Calculations on Mn2Pt9Au in P4/mmm with r2SCAN + SOC yield a MAE/V of -0.14 MJ/m³, an E_MAE of -0.082 meV per magnetic atom and a spin-only saturation magnetization μ₀M_s of 0.62 T.
Calculations on MgMn3Pt12 in P4/mmm with r2SCAN + SOC yield a MAE/V of -0.52 MJ/m³, an E_MAE of -0.26 meV per magnetic atom and a spin-only saturation magnetization μ₀M_s of 0.68 T.
Calculations on Mg₂Mn₃O₈ in R3m, #160 with r2SCAN + SOC yield a MAE/V of 0.11 MJ/m³, an E_MAE of 0.032 meV per magnetic atom and a spin-only saturation magnetization μ₀M_s of 0.75 T.
Calculations on HfCo in Cmcm with r2SCAN + SOC yield a MAE/V of 1.40 MJ/m³ and an E_MAE of 0.28 meV per magnetic atom.
Calculations on LaMnIrSi2 in I-4m2 with r2SCAN + SOC yield a MAE/V of 2.28 MJ/m³ and an E_MAE of 1.3 meV per magnetic atom.
With r2SCAN + SOC, we obtain for TiNbCo₂ in P4/mmm, #123 a MAE/V of -0.050 MJ/m³, an E_MAE of -0.0087 meV per magnetic atom and a spin-only saturation magnetization μ₀M_s of 0.61 T.
Calculations on Mn₈N in P4₂/mnm, #136 with r2SCAN + SOC yield a MAE/V of 0.33 MJ/m³ and an E_MAE of 0.031 meV per magnetic atom.
With r2SCAN + SOC, we obtain for NiPt₂Zn in Cmmm, #65 a MAE/V of 0.83 MJ/m³, an E_MAE of 0.28 meV per magnetic atom, an anisotropy field of 8.2 T, a hardness parameter κ of 4.01, an upper bound on (BH)_max of 13 kJ/m³ and a spin-only saturation magnetization μ₀M_s of 0.25 T.